DFT results

Within r2SCAN meta-GGA, Co<sub>3</sub>GaNd<sub>3</sub> [Cmcm, #63] is found to have an elastic modulus c<sub>44</sub> of 18.7 GPa, an elastic modulus c<sub>55</sub> of 12.1 GPa and an elastic modulus c<sub>66</sub> of 21.3 GPa.
Within r2SCAN meta-GGA, B<sub>2</sub>LaLiO<sub>6</sub>Rb<sub>2</sub> [P2<sub>1</sub>/c, #14] is found to have a maximum phonon wavenumber of 1376 cm^-1, a highest longitudinal-optic mode frequency at the Brillouin zone centre of 1376 cm^-1, a ⟨ω<sub>ph</sub>⟩ of 434 cm^-1, a Debye temperature from the mean phonon frequency of 832 K, a width of the largest phonon bandgap of 262 cm^-1 and a ZPE of 80.7 meV per atom.
F<sub>6</sub>HfNb [Fm-3m, #225] was studied in TASK (remark: doubtful: a missing or small moment may come from starting with too little spin, or none), where its density of states within about 0.2 eV of the Fermi energy equals 1.438 states/eV per atom.
RaMnS3 [P63/mmc] was studied in r2SCAN meta-GGA, where its avg. Bader charge (Ra) equals 1.59 e, its avg. Bader charge (Mn) equals 1.34 e and its avg. Bader charge (S) equals -0.98 e.
CdZr<sub>5</sub> [Cmmm, #65] was studied in SOGGA11 (remark: doubtful: the average over energy may be far from the value at the Fermi level itself, and can even change the other way), where its density of states within about 0.2 eV of the Fermi energy equals 1.225 states/eV per atom.
CaO<sub>9</sub>P<sub>3</sub> [C222<sub>1</sub>, #20] was studied in r2SCAN meta-GGA, where its effective mass of electrons equals 4.20 m0.
Within r²SCAN + SOC, negative charge carriers (e⁻) in CuPt-ordered AsIn<sub>2</sub>P (remark: The undoped crystal's own electrons and holes change the coefficient by 10 μV/K or more up to 10¹⁸ per cm³ at 900 K, and the second set's often at heavier doping and lower temperature too. Those values hang on the gap, and on giving electrons and holes the same relaxation time. r2SCAN usually makes a gap too narrow. HSE06 gives these bands a gap of 0.74 eV) is found to have a maximum S²σ/τ at 300 K of 0.77 ×10¹⁰ W/(m K² s), a maximum S²σ/τ at 600 K of 2.2 ×10¹⁰ W/(m K² s) and a maximum S²σ/τ at 900 K of 4.0 ×10¹⁰ W/(m K² s).
Within r²SCAN+rVV10, P4<sub>2</sub>/mnm RuO<sub>2</sub>(110)/I4<sub>1</sub>/amd HfSiO<sub>4</sub>(100) (remark: this method failed a lab check: work of separation) is found to have a work of interfacial separation of 0.879 J/m^2.
Within r2SCAN meta-GGA, CuMg<sub>4</sub>Sc<sub>5</sub> [P4/mmm, #123] is found to have a reflectivity for light of wavelength 450 nm of 53 %, a reflectivity for light of wavelength 550 nm of 53 %, a reflectivity for light of wavelength 633 nm of 53 % and a reflectivity for light of wavelength 650 nm of 54 %.
Cl<sub>7</sub>IMn<sub>3</sub> [Cm, #8] was studied in r²SCAN+U+rVV10, where its volume per atom equals 24.9 A^3/atom.
K3Ca2VF9 [P-3m1] was studied in r²SCAN+U, where its principal component of the electric field gradient at the calcium site equals -0.24 ×10²¹ V/m², its Ca quadrupolar asymmetry parameter η<sub>Q</sub> equals 0.00, its Ca NQCC (absolute value) equals 0.237 MHz, its highest NQR transition frequency for Ca equals 0.051 MHz, its principal component of the electric field gradient at the vanadium site equals 0.148 ×10²¹ V/m² and its V quadrupolar asymmetry parameter η<sub>Q</sub> equals 0.00.
InAs0.1875P0.8125/InAs0.625P0.375 on InP0.9375Sb0.0625(001) was studied in HSE06 + SOC, where its electron barrier from InAs<sub>0.1875</sub>P<sub>0.8125</sub> into InAs<sub>0.625</sub>P<sub>0.375</sub> equals -0.200 eV, its hole barrier from InAs<sub>0.1875</sub>P<sub>0.8125</sub> into InAs<sub>0.625</sub>P<sub>0.375</sub> equals -0.263 eV, its calculated band gap E<sub>g</sub> of InAs<sub>0.1875</sub>P<sub>0.8125</sub> equals 1.154 eV and its calculated band gap E<sub>g</sub> of InAs<sub>0.625</sub>P<sub>0.375</sub> equals 0.690 eV.
Within r²SCAN with HSE06 band edges, K on Ba's site in BaCaGa4O8 [Imm2] (remark: further charges may be stable) is found to have a FWHM at 300 K of the luminescence from electron capture by a centre of charge 0 of 0.76 eV.
O<sub>6</sub>RaSb<sub>2</sub> [P-31m, #162] (+3% biaxial strain in the (0001) plane) was studied in SCAN0, where its calculated smallest direct gap equals 4.977 eV.
AlLaNi [P-62m, #189] was studied in GGA-PBEsol, where its density of states within about 0.2 eV of the Fermi energy equals 0.720 states/eV per atom.
Within HSE06 hybrid DFT, La<sub>6</sub>O<sub>12</sub>Tc [R-3, #148] is found to have a size of the largest magnetic moment inside any technetium atomic sphere of 0.57 Bohr magnetons.